DFT results

| Compound | Symmetry | Theory | Remark | Magnetic moment [μB/formula unit] |
|---|---|---|---|---|
| double perovskite Ba<sub>2</sub>ScTaO<sub>6</sub> | - | DFT (PBE) | - | 0.00 |
| chromium iridium tantalum oxide Cr<sub>7</sub>IrTa<sub>8</sub>O<sub>32</sub> | P1, #1 | r2SCAN+U | the magnetic order is undecided | 3.00 |
| n = 2 Ruddlesden–Popper Sr<sub>3</sub>Ti<sub>2</sub>O<sub>7</sub> | - | DFT (r2SCAN) | - | 0.00 |
| YbZrSb | P4/nmm | DFT (r2SCAN) | - | 0.00 |
| Y<sub>2</sub>RhIr<sub>4</sub>AlB<sub>2</sub> | P4/mbm, #127 | DFT (r2SCAN) | - | 0.00 |
| Ti-Cr-Ga compound TiCrGa<sub>6</sub> | P4/mmm, #123 | DFT (r2SCAN) | another spin order may be lower | 2.35 |
| niobium palladium sulfide NbPdS<sub>3</sub> | Immm, #71 | r2SCAN+rVV10 | - | 0.00 |
| K<sub>2</sub>TaTlPo<sub>4</sub> | I-42m, #121 | r2SCAN+rVV10 | - | 0.00 |
| manganese iron oxide Mn<sub>3</sub>Fe<sub>8</sub>O<sub>16</sub> | Ama2, #40 | r2SCAN+U | - | 13.00 |
| cubic LaTiO<sub>3</sub> | Pm-3m, #221 | r2SCAN+rVV10 | - | 0.00 |
| iron bismuth niobium oxide Fe<sub>2</sub>BiNbO<sub>6</sub> | R3, #146 | vdW-DF-C09 | another spin order may be lower | 8.0 |
| Mg2NiFeO4 | Cc | PBE+U | - | 2.0 |